Task: estimate the HSE06 result for a lanthanum vacancy in non-crystalline La₁₈.₁₈O₆₃.₆₄Si₁₈.₁₈ (mean value for the sites sampled) (remark: this method missed its lab check; a learned potential made the glass).
Answer: vertical CTL (-2 → -3) vs. VBM 3.93 eV and vertical charge transition level below the CBM, charge -2 to -3 1.91 eV

Task: estimate the r²SCAN result for NbInO₃ (Pm3̄m, No. 221).
Answer: magnetic moment 0.00 μB per atom

Task: estimate the r2SCAN + spin-orbit coupling result for Ca₃SiO (Imma, No. 74) (remark: The undoped crystal's own electrons and holes change the coefficient by 10 μV/K or more up to 10¹⁸ per cm³ at 600 K and up to 10¹⁹ at 900 K, and the second set's often at heavier doping and lower temperature too. Those values hang on the gap, and on giving electrons and holes the same relaxation time. r2SCAN usually makes a gap too narrow. HSE06 gives these bands a gap of 0.58 eV).
Answer: electrical conductivity per relaxation time σ/τ of the undoped material at 300 K 0.0048 ×10¹⁸ per Ω m s, electrical conductivity per relaxation time σ/τ of the undoped material at 600 K 0.27 ×10¹⁸ per Ω m s and electrical conductivity per relaxation time σ/τ of the undoped material at 900 K 1.3 ×10¹⁸ per Ω m s

Task: estimate the rVV10 result for Sn2HfS2Se4 (P3m1).
Answer: computed direct band gap 0.779 eV